MgBe2P2 (P-3m1)
functional: r2SCAN + spin-orbit coupling
spin-splitting energy ΔE (VB): 0.00 meV
spin-splitting parameter α of the valence band: 0.00 eV Å
magnitude of the conduction-band spin splitting: 0.00 meV
spin-splitting parameter α of the conduction band: 0.00 eV Å

magnesium chloride diammoniate (C2/m), vacant H site (Vac_H), Wyckoff position 8j (0.19, 0.4, 0.86)
functional: DD-RSH-CAM
remark: The perfect crystal gains by a distortion that a defect or a carrier set off in another calculation, so it is probably unstable at 0 K, and these numbers are for the undistorted form
transition level ε(+1/0) measured from the VBM: 2.64 eV
transition level ε(+1/0) measured down from the CBM: 6.03 eV
transition level ε(0/−1) measured from the VBM: 4.99 eV
transition level ε(0/−1) measured down from the CBM: 3.68 eV

AuGa₂Zr₂ (P4/mbm)
functional: r²SCAN
elastic constant C11: 240 GPa
elastic constant C12: 82.6 GPa
elastic constant C13: 93.3 GPa
elastic constant C33: 198 GPa
elastic constant C44: 107 GPa
elastic constant C66: 91.7 GPa

H₆Li₄Mn (Im-3m)
functional: r²SCAN
energy above the hull (EAH): 43 meV per atom
E_coh per atom: 2.46 eV/atom
crystal density: 1.48 g/cm³

Ca₆O₁₇P₄Sr (R-3m)
functional: r²SCAN
shear modulus: 47.5 GPa
Young's modulus E: 123 GPa
Poisson's ratio: 0.29
crystal density: 3.36 g/cm³
hydrostatic bulk modulus: 99.4 GPa
universal anisotropy: 0.75

Cu8GaAl2 (C2/m)
functional: r²SCAN
Drude plasma frequency: 7.45 eV
√⟨v_F²⟩: 9.93 ×10⁵ m/s
ρλ: 9.18 ×10⁻¹⁶ Ω m²
smallest principal plasma frequency: 7.14 eV
plasma frequency along the direction where it is highest: 7.87 eV
best-axis ρλ: 8.56 ×10⁻¹⁶ Ω m²

O₄PbZr (P2/c), temperature: 300
functional: HSE
BTE-predicted c-direction phonon thermal conductivity κph at room temperature in HSE06: 11.34 W/mK

CaGeSi (C2/m)
functional: r²SCAN
theoretical energy band gap: 0.0 eV

Mg₃Pt₂Y (Pmc2₁)
functional: r²SCAN
formation energy: -0.9 eV/atom

Au₄Lu (I4/mmm)
functional: r²SCAN
volume: 20 Å3/atom

BeHgO₄P (Pna2₁)
functional: r²SCAN
Hg 5d orbital occupancy per atom: 9.9
EF-referenced center of mass of the occupied Hg 5d partial DOS: -5.99 eV
P 3p orbital occupancy per atom: 1.1
EF-referenced center of mass of the occupied P 3p partial DOS: -6.52 eV
O 2p orbital occupancy per atom: 5.0
EF-referenced center of mass of the occupied O 2p partial DOS: -4.16 eV

ZrZnAl (P63/mmc)
functional: r²SCAN
ε1 at 633 nm: 3.6
ε2 at 633 nm: 19

ordered Ba₀.₂₅Sr₀.₇₅Al₂ (R3m)
functional: r²SCAN
remark: metallic, and in good metals electrons carry most of the heat
B/G ratio: 1.32
longitudinal wave velocity: 5.29 km/s
sound velocity vT (shear mode): 3.24 km/s
average sound speed v_avg: 3.58 km/s
θD: 369 K
κL,min: 0.79 W/mK

AuInS (P2₁/c), Cr replacing In (Cr_In)
functional: r2SCAN with HSE06 band edges
remark: further charges may be stable
no-phonon line energy for hole trapping by the defect in charge state -1: 0.95 eV
dFC (hole capture, initial charge state -1): 0.20 eV
average phonon energy for hole capture in charge state -1: 23 meV
lower-bound estimate of the Huang–Rhys parameter S for hole trapping in charge state -1: 9.0
classical energy barrier for hole capture by multiphonon emission at charge -1: 0.68 eV
free-to-bound emission peak (radiative hole capture, initial q = -1): 0.74 eV

pyrite-type manganese diselenide
functional: r²SCAN
net magnetic moment μ: 0.0 μB per atom
measured: MnSe2 (P-3m1): saturation moment per atom 1.3 μB (monolayer, film, approximate, MBE-grown on GaSe-seeded GaAs)

NpP (Fm-3m)
functional: r²SCAN
m(Np): 3.52 μB
m(P): -0.12 μB
measured: ordered moment 1.8 μB (NaCl type, for Np, smaller of two moments in 3+3- structure)

La₄O₇S₃Si₂ (I4₁/amd), hole trapped by its own lattice distortion
functional: r²SCAN
polaron stabilization energy: 0.75 eV
trap level above the valence band edge: 1.55 eV
distortion energy E_dist: 0.80 eV

chernovite (yttrium arsenate)
functional: HSE
theoretical smallest direct band-gap energy Eg,dir: 6.11 eV
theoretical energy gap including spin-orbit interaction: 6.11 eV

CoLa₈Rh₃ (R-3m)
functional: r²SCAN
La–Co nearest-neighbor distance: 2.79 Å
La–Rh nearest-neighbor distance: 2.85 Å

GaNbO4 (C2/m), Si on Ga's site
functional: HSE
remark: further charges may be stable
transition level ε(+1/0) measured from the VBM: 4.53 eV
transition level ε(+1/0) measured down from the CBM: 0.60 eV

N₅Sc₆ (C2/m)
functional: r²SCAN
elastic constant C11: 356 GPa
elastic constant C12: 83.1 GPa
elastic constant C13: 78.0 GPa
elastic constant C22: 364 GPa
elastic constant C23: 78.4 GPa
elastic constant C33: 375 GPa

InP(110)/CdP₂(100) junction
functional: r2SCAN+rVV10 with HSE06 band edges
ΔEv (film relative to the substrate): -0.05 eV
ΔEc (film relative to the substrate): -0.78 eV

BaO₈V₃ (P2₁/m), for T = 300 K
functional: r2SCAN+U
50% quantile of the κL-weighted phonon frequency distribution: 113 cm-1
90% quantile of the κL-weighted phonon frequency distribution: 371 cm-1

orthorhombic perovskite scandium aluminate, Ge replacing Al (Ge_Al), 25% Ge-doped
functional: mBJ
theoretical largest energy gap near the Fermi level: 4.243 eV
theoretical energy gap between occupied and unoccupied states: 0.394 eV

KInI3 (R3)
functional: GGA-PBEsol
remark: without LO-TO splitting
highest phonon wavenumber at q = 0 (without LO–TO splitting): 120 cm-1

InNa₅O₄ (Pmmn), (1 0 1) surface
functional: r²SCAN
remark: on (101), next to Na and O
final-state energy for H₂ dissociation onto adjacent sites (r2SCAN): -1.18 eV

Fe₃LaTa₂ (P4/mmm)
functional: r²SCAN
net magnetic moment μ: 0.3 μB per atom

silicon disulfide (Fd-3m), (1 0 0) surface
functional: r²SCAN
surface formation energy: 0.3 J/m²

C₂CuO₆Rb (R-3)
functional: r²SCAN
net magnetic moment μ: 0.2 μB per atom

AgBS₂ (R3c), for T = 300 K
functional: r²SCAN
median group velocity of heat-carrying phonons: 1.2 km/s

O₉Se₃Te (Cc)
functional: r²SCAN
Te 5s orbital occupancy per atom: 0.7
centre of gravity of the occupied Te 5s states with respect to the top of the valence band: -9.98 eV
Te 5p orbital occupancy per atom: 1.3
centre of gravity of the occupied Te 5p states with respect to the top of the valence band: -5.82 eV
Se 4p orbital occupancy per atom: 2.1
centre of gravity of the occupied Se 4p states with respect to the top of the valence band: -5.00 eV

Bi₃Fe₄LaO₁₂ (Pm)
functional: HSE
maximum magnitude of the atomic-sphere moment μ(Fe): 3.99 μB